Computed values

Sc8Co2Ru in C2/m; DFT-r2SCAN (remark: metallic, and in good metals electrons carry most of the heat); K/μ 3.16; longitudinal elastic wave velocity (v_l) 5.20 km s⁻¹; shear wave velocity 2.45 km s⁻¹; Debye-averaged speed of sound 2.76 km s⁻¹; Θ_D 306 K; minimum phonon thermal conductivity 0.78 W/m-K
TmCo4B in P6/mmm, No. 191; DFT-r2SCAN (remark: metallic, and in good metals electrons carry most of the heat); K/μ 2.19; longitudinal elastic wave velocity (v_l) 5.42 km s⁻¹; shear wave velocity 2.89 km s⁻¹; Debye-averaged speed of sound 3.23 km s⁻¹; Θ_D 419 K; minimum phonon thermal conductivity 1.2 W/m-K
NaTlO2 in R-3m, No. 166; DFT-r2SCAN; K/μ 2.03; longitudinal elastic wave velocity (v_l) 4.28 km s⁻¹; shear wave velocity 2.33 km s⁻¹; Debye-averaged speed of sound 2.60 km s⁻¹; Θ_D 326 K; minimum phonon thermal conductivity 0.88 W/m-K
Y4ZnSe3 in I4/mmm, No. 139; DFT-r2SCAN (remark: metallic, and in good metals electrons carry most of the heat); K/μ 1.67; longitudinal elastic wave velocity (v_l) 4.87 km s⁻¹; shear wave velocity 2.81 km s⁻¹; Debye-averaged speed of sound 3.12 km s⁻¹; Θ_D 321 K; minimum phonon thermal conductivity 0.70 W/m-K
BaFe2(PO4)2 in P1, No. 1; r2SCAN+U; K/μ 1.81; longitudinal elastic wave velocity (v_l) 5.39 km s⁻¹; shear wave velocity 3.04 km s⁻¹; Debye-averaged speed of sound 3.38 km s⁻¹; Θ_D 434 K; minimum phonon thermal conductivity 1.2 W/m-K
MgNiSn2 in Cmcm, No. 63; DFT-r2SCAN (remark: metallic, and in good metals electrons carry most of the heat); K/μ 3.84; longitudinal elastic wave velocity (v_l) 3.93 km s⁻¹; shear wave velocity 1.73 km s⁻¹; Debye-averaged speed of sound 1.95 km s⁻¹; Θ_D 215 K; minimum phonon thermal conductivity 0.56 W/m-K
ordered MgTe0.5S0.5 in I-42d, No. 122; r2SCAN+rVV10; K/μ 2.95; longitudinal elastic wave velocity (v_l) 4.73 km s⁻¹; shear wave velocity 2.29 km s⁻¹; Debye-averaged speed of sound 2.57 km s⁻¹; Θ_D 254 K; minimum phonon thermal conductivity 0.57 W/m-K
C10H14Br2ClN in P-1, No. 2; r2SCAN+rVV10; K/μ 2.70; longitudinal elastic wave velocity (v_l) 3.02 km s⁻¹; shear wave velocity 1.51 km s⁻¹; Debye-averaged speed of sound 1.69 km s⁻¹; Θ_D 230 K; minimum phonon thermal conductivity 0.70 W/m-K
KSb2F7 in P21/c; r2SCAN+rVV10; K/μ 2.47; longitudinal elastic wave velocity (v_l) 3.13 km s⁻¹; shear wave velocity 1.61 km s⁻¹; Debye-averaged speed of sound 1.80 km s⁻¹; Θ_D 213 K; minimum phonon thermal conductivity 0.56 W/m-K
MoPt5Zn4 in P4/mmm, No. 123; DFT-r2SCAN (remark: metallic, and in good metals electrons carry most of the heat); K/μ 2.51; longitudinal elastic wave velocity (v_l) 4.59 km s⁻¹; shear wave velocity 2.34 km s⁻¹; Debye-averaged speed of sound 2.62 km s⁻¹; Θ_D 321 K; minimum phonon thermal conductivity 0.87 W/m-K
Ti3Rh3Ga2 in R3m, No. 160; DFT-r2SCAN (remark: metallic, and in good metals electrons carry most of the heat); K/μ 2.03; longitudinal elastic wave velocity (v_l) 5.99 km s⁻¹; shear wave velocity 3.27 km s⁻¹; Debye-averaged speed of sound 3.64 km s⁻¹; Θ_D 445 K; minimum phonon thermal conductivity 1.2 W/m-K
Pd3Tl2Se2 in R-3m, No. 166; DFT-r2SCAN (remark: metallic, and in good metals electrons carry most of the heat); K/μ 2.95; longitudinal elastic wave velocity (v_l) 2.82 km s⁻¹; shear wave velocity 1.36 km s⁻¹; Debye-averaged speed of sound 1.53 km s⁻¹; Θ_D 164 K; minimum phonon thermal conductivity 0.40 W/m-K